{"compound": "CaMg2P2", "space_group": "P-3m1", "method": "r²SCAN", "electron effective mass m* [m₀]": 0.43}
{"compound": "triclinic SiO2", "space_group": "P1, triclinic", "system": "+1% [100] uniaxial strain", "method": "GLLB-SC", "electron effective mass m* [m₀]": 0.64, "experiment": "SiO2 (amorphous): electron mass = 0.5 m_e (film, tunnelling effective mass, thermally grown thin oxide, Fowler-Nordheim tunnelling)"}
{"compound": "orthorhombic SrLa2Te4", "space_group": "Cmcm, orthorhombic", "method": "r²SCAN+rVV10", "electron effective mass m* [m₀]": 0.61}
{"compound": "orthorhombic ScSbTe3", "space_group": "Pnma, orthorhombic", "method": "r²SCAN+rVV10", "electron effective mass m* [m₀]": 0.64}